Simulation summary

Li2MnCl6 (space group P21/c) | r2SCAN+U | cell volume (Z = 2): 390.2 Å³
YOF (space group No. 129) | r2SCAN | conventional cell volume: 69.86 Å³ | number of formula units Z: 2
AlInN2 (space group Pmn21) | r2SCAN | cell volume V (8 atoms): 102.0 Å³
Sr2PbO4 (space group No. 55) | PBE | volume of the unit cell (14 atoms): 226.4 Å³